Calculated properties

Calculations on cubic double perovskite Cs2InSbBr6 with CHGNet 0.3.0+D3(BJ) (machine-learned potential) yield a unit-cell volume of 1565 Å³ and a number of atoms in the cell of 40.